Computed values

r2SCAN gives LuFe4Ge2 (Pnnm) (remark: metallic, and in good metals electrons carry most of the heat) a Pugh's ductility index (B/G) of 1.92, a longitudinal speed of sound of 4.92 km/s, a speed of sound (transverse waves) of 2.73 km/s, an average speed of sound of 3.04 km/s, a θ_D of 370 K and a κ_ph,min of 0.96 W/(m K).
r2SCAN gives monoclinic Y3Zn4Sn2 (C2/m, monoclinic) (remark: metallic, and in good metals electrons carry most of the heat) a Pugh's ductility index (B/G) of 1.52, a longitudinal speed of sound of 4.59 km/s, a speed of sound (transverse waves) of 2.72 km/s, an average speed of sound of 3.01 km/s, a θ_D of 320 K and a κ_ph,min of 0.71 W/(m K).
r2SCAN predicts that tetragonal MnPt5As (P4/mmm, tetragonal) (remark: metallic, and in good metals electrons carry most of the heat) has a Pugh's ductility index (B/G) of 2.85, a longitudinal speed of sound of 4.31 km/s, a speed of sound (transverse waves) of 2.11 km/s, an average speed of sound of 2.37 km/s, a θ_D of 281 K and a κ_ph,min of 0.75 W/(m K).
r2SCAN predicts that orthorhombic Ta4Au (Fmmm, orthorhombic) (remark: metallic, and in good metals electrons carry most of the heat) has a Pugh's ductility index (B/G) of 4.02, a longitudinal speed of sound of 3.93 km/s, a speed of sound (transverse waves) of 1.70 km/s, an average speed of sound of 1.92 km/s, a θ_D of 219 K and a κ_ph,min of 0.60 W/(m K).
r2SCAN gives LaCuIn4 (Cmcm) (remark: metallic, and in good metals electrons carry most of the heat) a Pugh's ductility index (B/G) of 2.32, a longitudinal speed of sound of 3.62 km/s, a speed of sound (transverse waves) of 1.89 km/s, an average speed of sound of 2.12 km/s, a θ_D of 219 K and a κ_ph,min of 0.50 W/(m K).
r2SCAN gives rhombohedral Ag2Hf3OF12 (R-3m, rhombohedral) a Pugh's ductility index (B/G) of 2.16, a longitudinal speed of sound of 4.32 km/s, a speed of sound (transverse waves) of 2.31 km/s, an average speed of sound of 2.58 km/s, a θ_D of 331 K and a κ_ph,min of 0.92 W/(m K).
r2SCAN gives rhombohedral Ba6Ga5N (R-3c, rhombohedral) (remark: metallic, and in good metals electrons carry most of the heat) a Pugh's ductility index (B/G) of 1.72, a longitudinal speed of sound of 3.19 km/s, a speed of sound (transverse waves) of 1.83 km/s, an average speed of sound of 2.03 km/s, a θ_D of 191 K and a κ_ph,min of 0.38 W/(m K).
r2SCAN+rVV10 gives C6H16I4N2Pb (P21/c) a Pugh's ductility index (B/G) of 3.83, a longitudinal speed of sound of 2.37 km/s, a speed of sound (transverse waves) of 1.04 km/s, an average speed of sound of 1.18 km/s, a θ_D of 143 K and a κ_ph,min of 0.41 W/(m K).
r2SCAN+rVV10 predicts that Ir3AuBi8 (R-3) (remark: metallic, and in good metals electrons carry most of the heat) has a Pugh's ductility index (B/G) of 3.50, a longitudinal speed of sound of 3.13 km/s, a speed of sound (transverse waves) of 1.43 km/s, an average speed of sound of 1.61 km/s, a θ_D of 163 K and a κ_ph,min of 0.39 W/(m K).
r2SCAN+rVV10 predicts that rhombohedral CaIn2As2 (R-3m, rhombohedral) has a Pugh's ductility index (B/G) of 1.62, a longitudinal speed of sound of 4.37 km/s, a speed of sound (transverse waves) of 2.54 km/s, an average speed of sound of 2.82 km/s, a θ_D of 282 K and a κ_ph,min of 0.59 W/(m K).
r2SCAN predicts that Y5Pt4 (Pnma) (remark: metallic, and in good metals electrons carry most of the heat) has a Pugh's ductility index (B/G) of 5.13, a longitudinal speed of sound of 3.47 km/s, a speed of sound (transverse waves) of 1.37 km/s, an average speed of sound of 1.55 km/s, a θ_D of 162 K and a κ_ph,min of 0.43 W/(m K).
r2SCAN gives CaPd4InSn2 (R-3m) (remark: metallic, and in good metals electrons carry most of the heat) a Pugh's ductility index (B/G) of 3.35, a longitudinal speed of sound of 3.67 km/s, a speed of sound (transverse waves) of 1.70 km/s, an average speed of sound of 1.91 km/s, a θ_D of 215 K and a κ_ph,min of 0.56 W/(m K).
r2SCAN gives orthorhombic Y2RhCuGa4 (Amm2, orthorhombic) (remark: metallic, and in good metals electrons carry most of the heat) a Pugh's ductility index (B/G) of 1.90, a longitudinal speed of sound of 4.91 km/s, a speed of sound (transverse waves) of 2.73 km/s, an average speed of sound of 3.04 km/s, a θ_D of 346 K and a κ_ph,min of 0.85 W/(m K).
r2SCAN predicts that orthorhombic Pr2HfS5 (Pnma, orthorhombic) has a Pugh's ductility index (B/G) of 1.94, a longitudinal speed of sound of 4.87 km/s, a speed of sound (transverse waves) of 2.69 km/s, an average speed of sound of 3.00 km/s, a θ_D of 320 K and a κ_ph,min of 0.73 W/(m K).
r2SCAN gives orthorhombic ScHf3Ru4 (Pmmm, orthorhombic) (remark: metallic, and in good metals electrons carry most of the heat) a Pugh's ductility index (B/G) of 1.94, a longitudinal speed of sound of 5.21 km/s, a speed of sound (transverse waves) of 2.88 km/s, an average speed of sound of 3.21 km/s, a θ_D of 374 K and a κ_ph,min of 0.93 W/(m K).
r2SCAN gives trigonal HfZrZn2Ga2 (P-3m1, trigonal) (remark: metallic, and in good metals electrons carry most of the heat) a Pugh's ductility index (B/G) of 1.45, a longitudinal speed of sound of 5.19 km/s, a speed of sound (transverse waves) of 3.11 km/s, an average speed of sound of 3.44 km/s, a θ_D of 400 K and a κ_ph,min of 0.97 W/(m K).
r2SCAN predicts that orthorhombic LaPtIn4 (Cmcm, orthorhombic) (remark: metallic, and in good metals electrons carry most of the heat) has a Pugh's ductility index (B/G) of 2.30, a longitudinal speed of sound of 3.65 km/s, a speed of sound (transverse waves) of 1.92 km/s, an average speed of sound of 2.14 km/s, a θ_D of 221 K and a κ_ph,min of 0.50 W/(m K).
r2SCAN predicts that Cs2KAsO4 (P21/m) has a Pugh's ductility index (B/G) of 2.43, a longitudinal speed of sound of 3.27 km/s, a speed of sound (transverse waves) of 1.69 km/s, an average speed of sound of 1.89 km/s, a θ_D of 202 K and a κ_ph,min of 0.48 W/(m K).
r2SCAN gives SrCuZn3 (Cmcm) (remark: metallic, and in good metals electrons carry most of the heat) a Pugh's ductility index (B/G) of 3.16, a longitudinal speed of sound of 3.76 km/s, a speed of sound (transverse waves) of 1.78 km/s, an average speed of sound of 2.00 km/s, a θ_D of 221 K and a κ_ph,min of 0.56 W/(m K).
r2SCAN predicts that tetragonal Ca2CoCuN (P4/mmm, tetragonal) (remark: metallic, and in good metals electrons carry most of the heat) has a Pugh's ductility index (B/G) of 1.73, a longitudinal speed of sound of 5.73 km/s, a speed of sound (transverse waves) of 3.27 km/s, an average speed of sound of 3.64 km/s, a θ_D of 417 K and a κ_ph,min of 1.0 W/(m K).
r2SCAN gives hexagonal Zr6GeSb2 (P-62m, hexagonal) (remark: metallic, and in good metals electrons carry most of the heat) a Pugh's ductility index (B/G) of 1.93, a longitudinal speed of sound of 5.32 km/s, a speed of sound (transverse waves) of 2.95 km/s, an average speed of sound of 3.28 km/s, a θ_D of 349 K and a κ_ph,min of 0.80 W/(m K).
r2SCAN predicts that monoclinic Sc6GeAs3S2 (C2/m, monoclinic) (remark: metallic, and in good metals electrons carry most of the heat) has a Pugh's ductility index (B/G) of 1.50, a longitudinal speed of sound of 6.26 km/s, a speed of sound (transverse waves) of 3.72 km/s, an average speed of sound of 4.12 km/s, a θ_D of 454 K and a κ_ph,min of 1.0 W/(m K).
r2SCAN gives trigonal MnRhAs2 (P-3m1, trigonal) (remark: metallic, and in good metals electrons carry most of the heat) a Pugh's ductility index (B/G) of 2.29, a longitudinal speed of sound of 4.79 km/s, a speed of sound (transverse waves) of 2.51 km/s, an average speed of sound of 2.81 km/s, a θ_D of 325 K and a κ_ph,min of 0.82 W/(m K).
r2SCAN+rVV10 predicts that tetragonal Cs2(N3)I (P4/mbm, tetragonal) has a Pugh's ductility index (B/G) of 1.86, a longitudinal speed of sound of 2.70 km/s, a speed of sound (transverse waves) of 1.51 km/s, an average speed of sound of 1.68 km/s, a θ_D of 162 K and a κ_ph,min of 0.34 W/(m K).
r2SCAN gives monoclinic Mg2RhSi2 (C2/m, monoclinic) (remark: metallic, and in good metals electrons carry most of the heat) a Pugh's ductility index (B/G) of 2.16, a longitudinal speed of sound of 6.33 km/s, a speed of sound (transverse waves) of 3.39 km/s, an average speed of sound of 3.78 km/s, a θ_D of 441 K and a κ_ph,min of 1.1 W/(m K).
r2SCAN predicts that hexagonal MgRu6As4 (P-6m2, hexagonal) (remark: metallic, and in good metals electrons carry most of the heat) has a Pugh's ductility index (B/G) of 2.57, a longitudinal speed of sound of 5.87 km/s, a speed of sound (transverse waves) of 2.97 km/s, an average speed of sound of 3.33 km/s, a θ_D of 402 K and a κ_ph,min of 1.1 W/(m K).
r2SCAN gives rhombohedral SrIrZnSn (R3m, rhombohedral) (remark: metallic, and in good metals electrons carry most of the heat) a Pugh's ductility index (B/G) of 2.33, a longitudinal speed of sound of 3.69 km/s, a speed of sound (transverse waves) of 1.93 km/s, an average speed of sound of 2.16 km/s, a θ_D of 222 K and a κ_ph,min of 0.50 W/(m K).
r2SCAN+rVV10 predicts that Sr2CuAuSb2 (P-6m2) has a Pugh's ductility index (B/G) of 1.59, a longitudinal speed of sound of 3.84 km/s, a speed of sound (transverse waves) of 2.25 km/s, an average speed of sound of 2.49 km/s, a θ_D of 248 K and a κ_ph,min of 0.52 W/(m K).
r2SCAN+rVV10 predicts that monoclinic La4BiAs2P (P2/m, monoclinic) (remark: metallic, and in good metals electrons carry most of the heat) has a Pugh's ductility index (B/G) of 1.65, a longitudinal speed of sound of 4.36 km/s, a speed of sound (transverse waves) of 2.52 km/s, an average speed of sound of 2.80 km/s, a θ_D of 267 K and a κ_ph,min of 0.53 W/(m K).
r2SCAN+U gives orthorhombic Rb2FeF5 (Pnma, orthorhombic) a Pugh's ductility index (B/G) of 1.75, a longitudinal speed of sound of 3.99 km/s, a speed of sound (transverse waves) of 2.27 km/s, an average speed of sound of 2.52 km/s, a θ_D of 296 K and a κ_ph,min of 0.73 W/(m K).
r2SCAN predicts that orthorhombic YNi5P2 (Immm, orthorhombic) (remark: metallic, and in good metals electrons carry most of the heat) has a Pugh's ductility index (B/G) of 2.28, a longitudinal speed of sound of 6.23 km/s, a speed of sound (transverse waves) of 3.28 km/s, an average speed of sound of 3.66 km/s, a θ_D of 467 K and a κ_ph,min of 1.3 W/(m K).
r2SCAN predicts that monoclinic Ba2Pd(PO4)2 (C2/m, monoclinic) has a Pugh's ductility index (B/G) of 2.64, a longitudinal speed of sound of 4.74 km/s, a speed of sound (transverse waves) of 2.38 km/s, an average speed of sound of 2.67 km/s, a θ_D of 313 K and a κ_ph,min of 0.82 W/(m K).